Calculated properties

With DFT (r2SCAN), we obtain for Sn4CuRh (I4/mcm, No. 140) a Rh 4d PDOS at EF (states/eV/Rh atom) of 0.37, a Cu 3d PDOS at EF (states/eV/Cu atom) of 0.059, a Sn 5s PDOS at EF (states/eV/Sn atom) of 0.080 and a Sn 5p PDOS at EF (states/eV/Sn atom) of 0.18.
With DFT (r2SCAN), we obtain for SmPdGa (Pnma) an imaginary part of the dielectric constant due to interband transitions at 0.5 eV of 85, an imaginary part of the dielectric constant due to interband transitions at 0.75 eV of 62, an imaginary part of the dielectric constant due to interband transitions at 1 eV of 45, an imaginary part of the dielectric constant due to interband transitions at 1.25 eV of 33, an imaginary part of the dielectric constant due to interband transitions at 1.5 eV of 20 and an imaginary part of the dielectric constant due to interband transitions at 2 eV of 14.
Calculations on CuPt-ordered Ga2PAs (R3m) (-0.5% biaxial strain in the (0001) plane) with GFN1-xTB (tight binding) yield an E(ε) − E(0) of 0.545 meV/atom and a ⟨σ∥⟩ (tension positive) of -0.733 GPa.
With hybrid DFT (HSE06), we obtain for 2H-AlN (+1% uniaxial strain along [0001], other dimensions held) a calculated direct gap Eg,dir of 5.582 eV. Experiment gives unstrained AlN (wurtzite, P63mc) a band gap of 6.2 eV (300 K, direct).
With r²SCAN+rVV10, we obtain for Ni substituting for Co (11-fold site) in CuCo2Ge2 (P2/c) (1 in 12) an electronic density of states near the Fermi level (within about 0.4 eV) of 0.454 states/eV per atom, a spin polarisation of the electronic states near the Fermi level of -6.06 %, a net spin magnetization integrated over the cell of 5.092 μ_B and a largest atomic spin magnetic moment of 0.816 μ_B.
Calculations on Co5Fe (Cmmm, No. 65) with DFT (r2SCAN) yield a Fe 3d PDOS at EF (states/eV/Fe atom) of 0.34 and a Co 3d PDOS at EF (states/eV/Co atom) of 0.70.
With hybrid DFT (HSE06), we obtain for ZnNb3 (Pm-3n, No. 223) an electronic density of states near the Fermi level (within about 0.4 eV) of 0.873 states/eV per atom.
With r²SCAN+U, we obtain for BiCrO4 (Cmmm) an energy above the convex hull of 145 meV/atom, a D_calc of 7.64 g/cm^3 and a formation energy with SOC of -1.475 eV/atom.
With r²SCAN+U, we obtain for Tl5V3O12 (C2/c) a volume of 15.9 Å³/atom.
Calculations on Ag3Zr2O6 (P-31m) with DFT (r2SCAN) yield a D_calc of 5.24 g/cm^3, an atomization energy per atom of 5.34 eV/atom and an electronic density of states at the Fermi level N(EF) of 0.406 per eV per atom.
Calculations on VCa2SrF8 (P2/m, No. 10) with r²SCAN+U yield a Bader partial charge averaged over Sr sites of 1.71 e, a Bader partial charge averaged over Ca sites of 1.70 e, a Bader partial charge averaged over V sites of 1.64 e and a Bader partial charge averaged over F sites of -0.84 e.
With r²SCAN+rVV10, we obtain for Rb12O5F2 (C2/m, No. 12) a Bader partial charge averaged over Rb sites of 0.77 e, a Bader partial charge averaged over O sites of -1.50 e and a Bader partial charge averaged over F sites of -0.88 e.
Calculations on RhBaK2O4 (I-4m2, No. 119) with DFT (r2SCAN) yield a Rh–O nearest-neighbor distance of 1.90 Å, a K–O nearest-neighbor distance of 2.56 Å and a Ba–O nearest-neighbor distance of 2.85 Å.
With DFT-PBEsol, we obtain for the (110) surface of LiSb3O4Cl2 (Amm2) (3.7 Å film) a surface electron affinity (EA) of 2.81 eV.
With r²SCAN+rVV10, we obtain for HgAsP (R3m, No. 160) (remark: without LO-TO splitting) a highest optical phonon frequency at Γ of 428 1/cm.
With HSE06 + SOC, we obtain for holes in BaCa6V4O17 (R-3m) (remark: The holes are so heavy that they may hop rather than move in bands, which the calculation assumes) a maximum PF/τ at 300 K of 0.99 ×10¹⁰ W/(m K² s), a maximum PF/τ at 600 K of 0.56 ×10¹⁰ W/(m K² s) and a maximum PF/τ at 900 K of 0.41 ×10¹⁰ W/(m K² s).
With hybrid DFT (HSE06), we obtain for AlKO2 (I-42d, No. 122) a calculated band gap of 5.83 eV.
With DFT (r2SCAN), we obtain for a Pd2As/Si(001) Schottky contact a specific interface energy γi of -0.32 J/m².
With DFT (r2SCAN), we obtain for Fe2NiB (Pnma) a Vzz(Fe) of 3.77 ×10²¹ V/m², an iron electric field gradient (EFG) asymmetry parameter of 0.92, a Vzz(Ni) of -0.81 ×10²¹ V/m², a nickel electric field gradient (EFG) asymmetry parameter of 0.98, a Ni quadrupolar coupling magnitude of 3.19 MHz and a maximum nickel nuclear quadrupole resonance (NQR) frequency of 1.83 MHz.
Calculations on CaSi2O5 (C2/c, No. 15) (on the lattice of CaGe2O5) with r²SCAN+D3(BJ)-ATM (remark: without LO-TO splitting) yield a highest optical phonon frequency at Γ of 901 1/cm.
Calculations on PuCuCs2Br6 (C2/m, No. 12) with r²SCAN+rVV10 yield an energy above the convex hull of 21 meV/atom, an atomization energy per atom of 3.52 eV/atom, a D_calc of 5.12 g/cm^3 and a formation energy with SOC of -1.680 eV/atom.
With DFT (r2SCAN), we obtain for the (01-12) surface of BiScS2 (R-3m) (ending in S over BiSc) a work function φ of 4.48 eV.
Calculations on TaGaO4 (Pnc2, No. 30) (at 600 K) with DFT (r2SCAN) yield a lattice thermal conductivity of 3.6 W m-1 K-1, a monoisotopic lattice thermal conductivity of 3.6 W m-1 K-1, a lattice contribution to the thermal conductivity with 100 nm grains of 2.9 W m-1 K-1, a thermal diffusivity due to phonons of 1.0 mm²/s, an isochoric heat capacity Cv of 3.57 MJ/(m³ K) and a heat-capacity-weighted relative anharmonic linewidth (% of phonon frequency) of 5.6.
Calculations on ZnBeTe2 (R3m) with r²SCAN+rVV10 and r²SCAN (remark: signs depend on the cell's orientation) yield a piezoelectric strain coefficient d15 of 2.1 pC/N, a piezoelectric strain coefficient d22 of 1.4 pC/N, a piezoelectric strain coefficient d31 of 0.6 pC/N and a piezoelectric strain coefficient d33 of -1.3 pC/N.